Simulation summary

According to r²SCAN, CuGePS (R3m) has a unit cell volume (hexagonal axes, 12 atoms) of 224.5 Å³.
At the r²SCAN level, AuGa5Ti6 (Immm) shows a unit cell volume of 375.3 Å³ and a number of formula units Z of 2.
According to vdW-DF-cx, CaHgLi4Sn2 (R-3m) has a unit cell volume (hexagonal axes) of 487.1 Å³, a number of atoms in the cell of 24 and a volume per atom of 20.30 Å³.
According to GGA-PBEsol, Au4BrClK6 (I4/mmm) has a unit cell volume (24 atoms) of 693.7 Å³.
According to PET-OMAD-S (machine-learned potential), AgBaLuSe3 (Cmcm) has a unit cell volume (24 atoms) of 613.4 Å³.
According to r²SCAN, Ba2RhZn2 (C2/m) has a unit cell volume of 592.8 Å³, a number of formula units Z of 4 and a volume per atom of 29.64 Å³.
According to r²SCAN, Ca2Pd2Hg (Immm) has a unit cell volume (Z = 2) of 225.1 Å³.
At the GGA-PBE level, Al2Ga (Cmcm) shows a unit cell volume of 204.9 Å³ and a number of atoms in the cell of 12.
According to HSE, Mn3Na2O6Si (P31m) has a unit cell volume (Z = 1) of 156.2 Å³.
At the r²SCAN level, Fe2Ni3 (C2/m) shows a unit cell volume (Z = 2) of 110.8 Å³ and a volume per atom of 11.08 Å³.
At the r²SCAN level, BrClEu2O2Zn (I4mm) shows a unit cell volume of 261.5 Å³ and a number of atoms in the cell of 14.
According to r²SCAN, Zr4AuGaN2 (P-6m2) has a unit cell volume of 130.5 Å³ and a number of atoms in the cell of 8.
At the r²SCAN level, YTe2 (P4/nmm) shows a unit cell volume (Z = 2) of 175.9 Å³.
At the r²SCAN level, AsRhZr (P4/nmm) shows a unit cell volume of 119.8 Å³ and a number of formula units Z of 2.
According to r²SCAN, Nd2ScSi2 (P4/mbm) has a unit cell volume (10 atoms) of 241.8 Å³ and a volume per atom of 24.18 Å³.
According to r²SCAN, B6CdO13Zn3 (R3m) has a unit cell volume (hexagonal axes, 69 atoms) of 644.5 Å³.
At the optPBE-vdW level, TeY2Zn2 (P-6m2) shows a unit cell volume of 123.9 Å³ and a number of atoms in the cell of 5.
At the r²SCAN level, Au3Mg4Na3O12Sb2 (C2/m) shows a unit cell volume (48 atoms) of 574.1 Å³ and a volume per atom of 11.96 Å³.
According to vdW-DF3-opt2, ordered P2Se2.5S0.5 (Cm) has a unit cell volume (20 atoms) of 494.8 Å³ and a volume per atom of 24.74 Å³.
At the DFT-LDA level, Br6GePb (P312) shows a unit cell volume (8 atoms) of 256.9 Å³.
According to MACE-MPA-0 (machine-learned potential), O4SiTi (Pmma) has a unit cell volume (Z = 2) of 248.9 Å³.
According to GGA-PBEsol, Ag2BaSe2SiTe2 (Fmm2) has a unit cell volume of 895.5 Å³, a number of formula units Z of 4 and a volume per atom of 27.98 Å³.
According to TPSS, ordered Ba0.5Sr0.5F2 (P4/mmm) has a unit cell volume (6 atoms) of 111.2 Å³.
At the DFT-LDA level, CoGeNiSi (Pmn21) shows a unit cell volume (Z = 2) of 95.70 Å³ and a volume per atom of 11.96 Å³.